Calculated properties

According to r2SCAN, harmonic, hexagonal CdPRb in P6_3/mmc has a top-to-bottom frequency ratio of the lowest-lying gap in the r2SCAN phonon spectrum (set to 1 in the absence of a gap) of 1.75, a zero-point vibrational energy (ZPVE) from the r2SCAN meta-GGA of 24.0 meV per atom and a r²SCAN-calculated S_vib at 298 K of 128.4 J/(mol K).